DFT results

compound	symmetry	system	theory	remark	total magnetic moment per atom [μB/atom]
Sc5Zn2Sb	I4/mcm	-	r2SCAN	-	0.00
CrAlF6	Fm-3m	-	HLE17	-	0.37
Sc6In3Ga	P2_1/m	-	r2SCAN	-	0.27
Rb3Ac3UTe8	R-3m	-	r2SCAN+rVV10	-	0.13
Sm2Ga2Te	R-3m	-	HSE06	4f moments left out	0.00
Mn2Ni	I4/mmm	-	r2SCAN	-	0.00
MgFeSn2O6	R3	-	r2SCAN	-	0.41
V5WRh2	Amm2	-	r2SCAN	-	0.11
Ti2VCN2	I4/mmm	-	r2SCAN	-	0.00
Ca5Y2Te7	I4/mmm	-	r2SCAN+rVV10	-	0.00
Na2MnIn2O6	C2/m	-	r2SCAN+U	-	0.00
KCrHfS4	Pm	-	r2SCAN	-	0.00
Ti5Fe3	P4/mmm	-	r2SCAN	the magnetic order is undecided	0.05
Mn3Ga2Al(100)	Cmmm	d_slab = 3.8 Å	HISS	-	2.06
Nb6Mo5Mn	Immm	-	r2SCAN	-	0.00
Mg4As2Te	R-3m	-	r2SCAN	-	0.00
TiMnPt2	I4/mmm	-	HSE06	-	1.16
YGa	Cmcm	-	r2SCAN	-	0.13
CoPd7Ga4	Pm	-	r2SCAN	-	0.00
CuFeBi	P4/nmm	-0.8% [001] uniaxial strain	HSE06	-	0.92
W3NiB3	Cmcm	-	r2SCAN	-	0.00
SrAuTeO6	C2	-	r2SCAN	-	0.00
Rb2UI2Br4	C2/m	-	r2SCAN+U	-	0.22
Fe4CoSi	P4/mmm	-	r2SCAN	-	0.00